Calculated properties

| Formula | Space group | Method | Remark | Result | expt. |
|---|---|---|---|---|---|
| Sc₂AgZn₃ | Fmmm | r2SCAN | - | energy above hull 34 meV/atom; cohesive energy 2.90 eV/atom; states at Fermi level 0.51 per eV per atom; unenhanced Sommerfeld coefficient 7.14 mJ/(mol K²); density 6.19 g/cm³ | - |
| YSb₃ | Pmm2 | r2SCAN+rVV10 | - | energy above hull 99 meV/atom; cohesive energy 3.79 eV/atom; states at Fermi level 0.05 per eV per atom; unenhanced Sommerfeld coefficient 0.48 mJ/(mol K²); density 6.26 g/cm³; formation energy with spin-orbit coupling -0.603 eV/atom | - |
| amorphous FeMoB (atomic ratio Fe:Mo:B = 71:11:18) | - | r2SCAN | a learned potential made the glass | vibrational entropy at 300 K 3.10 k_B per atom; zero-point energy 47.2 meV/atom | - |
| Ag₃CuRh₂O₆ | C2/m | r2SCAN | - | energy above hull 0.0 meV/atom; cohesive energy 4.04 eV/atom; states at Fermi level 0.04 per eV per atom; unenhanced Sommerfeld coefficient 1.2 mJ/(mol K²); density 7.68 g/cm³ | - |
| Zr₂AuIn | Pmmm | r2SCAN | - | energy above hull 43 meV/atom; cohesive energy 4.77 eV/atom; states at Fermi level 0.53 per eV per atom; unenhanced Sommerfeld coefficient 5.04 mJ/(mol K²); density 9.88 g/cm³; formation energy with spin-orbit coupling -0.495 eV/atom | - |
| ScRuZn₂ | I4/mmm | PBEsol+DMFT | - | electronic heat capacity coefficient γ 3.644 mJ/(mol K²) | - |
| Ag₃GaAl₄ | Pmn2₁ | r2SCAN | - | energy above hull 106 meV/atom; cohesive energy 3.15 eV/atom; states at Fermi level 0.33 per eV per atom; unenhanced Sommerfeld coefficient 6.24 mJ/(mol K²); density 5.98 g/cm³ | - |
| Y₄AuGe₈ | Pmm2 | r2SCAN | - | energy above hull 68 meV/atom; cohesive energy 4.54 eV/atom; states at Fermi level 0.27 per eV per atom; unenhanced Sommerfeld coefficient 8.3 mJ/(mol K²); density 6.87 g/cm³; formation energy with spin-orbit coupling -0.626 eV/atom | - |
| BaPtIn₅ | P4/mmm | r2SCAN | - | energy above hull 106 meV/atom; cohesive energy 3.29 eV/atom; states at Fermi level 0.35 per eV per atom; unenhanced Sommerfeld coefficient 5.74 mJ/(mol K²); density 8.17 g/cm³; formation energy with spin-orbit coupling -0.472 eV/atom | - |
| La₂Pt₄ZnSn₃ | P4̄m2 | r2SCAN | - | energy above hull 25 meV/atom; cohesive energy 5.13 eV/atom; states at Fermi level 0.51 per eV per atom; unenhanced Sommerfeld coefficient 12.1 mJ/(mol K²); density 11.16 g/cm³; formation energy with spin-orbit coupling -0.921 eV/atom | - |
| α-trimagnesium dinitride (Mg3N2) | - | r2SCAN, harmonic, at constant volume | - | harmonic heat capacity at 298 K by r2SCAN 92.0 J/(mol K) | heat capacity 104.56 J/(mol K) (298 K) |
| L12 Ni₃Ge | Pm3̄m | r2SCAN, harmonic | - | ratio of the lowest phonon gap's upper edge to its lower (1 if there is no gap) by r2SCAN 1; zero-point energy by r2SCAN 36.0 meV per atom; vibrational entropy at 298 K by r2SCAN 115.6 J/(mol K) | - |
| YbRhB₄ | Pbam | r2SCAN | - | energy above hull 0.0 meV/atom; cohesive energy 5.99 eV/atom; states at Fermi level 0.43 per eV per atom; unenhanced Sommerfeld coefficient 6.12 mJ/(mol K²); density 8.89 g/cm³; formation energy with spin-orbit coupling -0.629 eV/atom | - |
| LiNdP₄N₈ | Pnma | r2SCAN | - | vibrational entropy (50 K) 7 J/(mol K); vibrational entropy (100 K) 32 J/(mol K); vibrational entropy (200 K) 97 J/(mol K); vibrational entropy (298 K) 164 J/(mol K); vibrational entropy (600 K) 336 J/(mol K); vibrational entropy (1000 K) 494 J/(mol K) | - |
| Ti₆NbPt₅ | P2/m | r2SCAN | - | energy above hull 59 meV/atom; cohesive energy 6.07 eV/atom; states at Fermi level 0.67 per eV per atom; unenhanced Sommerfeld coefficient 18.8 mJ/(mol K²); density 11.87 g/cm³; formation energy with spin-orbit coupling -0.825 eV/atom | - |
| Nb₄NiP | P4/mcc | r2SCAN | - | isochoric heat capacity (50 K) 26.4 J/(mol K); isochoric heat capacity (100 K) 79.2 J/(mol K); isochoric heat capacity (200 K) 123.6 J/(mol K); isochoric heat capacity (298 K) 136.8 J/(mol K); isochoric heat capacity (600 K) 146.4 J/(mol K); isochoric heat capacity (1000 K) 148.2 J/(mol K) | - |